Q: What does r²SCAN give for ScSbS in P4/nmm?
A: The volume of the conventional unit cell (6 atoms) is 130.9 Å³.

Q: What does PET-OMAD-S (machine-learned potential) give for rubidium silver bismuth chloride (Rb2AgBiCl6) in I4/m?
A: The volume of the conventional unit cell (Z = 2) is 583.8 Å³.

Task: estimate the GGA-PBEsol result for Cd2NF in Fd-3m.
Answer: volume of the conventional unit cell (64 atoms) 920.9 Å³

Q: What does r²SCAN give for Ga12PdCe4 in Im-3m?
A: The volume of the conventional unit cell is 664.4 Å³ and the number of atoms in the cell is 34.

Task: estimate the PET-OMat-S (machine-learned potential) result for Ga3GdO6 in R3.
Answer: volume of the conventional unit cell (hexagonal axes, 30 atoms) 336.3 Å³

Task: estimate the GGA-PBEsol result for LaRuIn4 in Pmma.
Answer: volume of the conventional unit cell (12 atoms) 274.6 Å³ and volume per atom 22.89 Å³

Task: estimate the r2SCAN+rVV10 result for La4O in Pm-3m.
Answer: volume of the conventional unit cell (5 atoms) 138.5 Å³

Q: What does PET-OMat-S (machine-learned potential) give for niobium(IV) oxide (NbO2) in Fddd?
A: The volume of the conventional unit cell (Z = 8) is 296.7 Å³.

Task: estimate the MACE-MPA-0 (machine-learned potential) result for LaGaOTe2 in Pca21.
Answer: volume of the conventional unit cell 506.3 Å³ and number of atoms in the cell 20

Task: estimate the r²SCAN result for Hg4MgS5 in I-4.
Answer: volume of the conventional unit cell 507.2 Å³, number of formula units Z 2 and volume per atom 25.36 Å³

Task: estimate the GGA-PBEsol result for Ag2BeGeO4 in I-4.
Answer: volume of the conventional unit cell 186.4 Å³, number of formula units Z 2 and volume per atom 11.65 Å³

Task: estimate the r²SCAN result for Pt2Ca5 in C2/c.
Answer: volume of the conventional unit cell 813.1 Å³ and number of atoms in the cell 28

Q: What does r²SCAN give for Ga2PtTa3C in Fd-3m?
A: The volume of the conventional unit cell (112 atoms) is 1617 Å³ and the volume per atom is 14.44 Å³.

Task: estimate the SevenNet-0+D3(BJ) (machine-learned potential) result for SnBa2GeO6 in P21.
Answer: volume of the conventional unit cell 361.3 Å³ and number of atoms in the cell 20

Q: What does GGA-PBEsol give for silicon(IV) sulfide (SiS2) in P42/mnm?
A: The volume of the conventional unit cell is 102.9 Å³, the number of atoms in the cell is 6 and the volume per atom is 17.15 Å³.

Q: What does GGA-PBE give for palladium monogermanide (PdGe) in P63/mmc?
A: The volume of the conventional unit cell (Z = 2) is 69.09 Å³ and the volume per atom is 17.27 Å³.

Task: estimate the PET-OMat-S (machine-learned potential) result for FeB-type titanium monosilicide.
Answer: volume of the conventional unit cell 119.6 Å³ and number of atoms in the cell 8

Task: estimate the r2SCAN+rVV10 result for C10H16CaCuO10 in P-1.
Answer: volume of the conventional unit cell (76 atoms) 704.5 Å³

Task: estimate the r²SCAN result for UNa4O5 in I4/m.
Answer: volume of the conventional unit cell (20 atoms) 259.6 Å³ and volume per atom 12.98 Å³

Q: What does r²SCAN give for AlBaNaH6 in P21/c?
A: The volume of the conventional unit cell (Z = 4) is 466.9 Å³.

Q: What does r²SCAN give for Ba2SiSb6 in R-3m?
A: The volume of the conventional unit cell (hexagonal axes) is 837.0 Å³ and the number of atoms in the cell is 27.

Task: estimate the GGA-PBEsol result for Ga4Co3 in C2/m.
Answer: volume of the conventional unit cell 177.4 Å³ and number of atoms in the cell 14

Q: What does r2SCAN+rVV10 give for TaInS4 in P2/c?
A: The volume of the conventional unit cell (12 atoms) is 264.6 Å³.

Q: What does r²SCAN give for Rb2HgZn3F12 in P21/m?
A: The volume of the conventional unit cell (36 atoms) is 540.4 Å³ and the volume per atom is 15.01 Å³.

Task: estimate the r²SCAN result for Ir2La3Si4 in C2/m.
Answer: volume of the conventional unit cell (18 atoms) 395.8 Å³

Task: estimate the SOGGA11 result for InAlGa4N2As4 in P1.
Answer: volume of the conventional unit cell 228.1 Å³, number of formula units Z 1 and volume per atom 19.01 Å³

Q: What does r²SCAN give for Ga2Zn2Nd in I4/mmm?
A: The volume of the conventional unit cell is 187.7 Å³ and the number of atoms in the cell is 10.

Task: estimate the r2SCAN+U+rVV10 result for K6Li2MnW6O24·12H2O in R-3m.
Answer: volume of the conventional unit cell (hexagonal axes) 2534 Å³, number of atoms in the cell 225 and volume per atom 11.26 Å³

Q: What does r2SCAN+U give for BeCu2O3 in I-4m2?
A: The volume of the conventional unit cell (12 atoms) is 112.6 Å³.

Q: What does PBE+D3(BJ) give for CdBiO2Cl in P21/m?
A: The volume of the conventional unit cell is 191.1 Å³ and the number of formula units Z is 2.

Q: What does HSE give for Cu3Au-type Pt3Mg?
A: The volume of the conventional unit cell (4 atoms) is 60.16 Å³.

Q: What does r²SCAN give for NiRu2Hf3 in P4/mmm?
A: The volume of the conventional unit cell is 99.10 Å³ and the number of atoms in the cell is 6.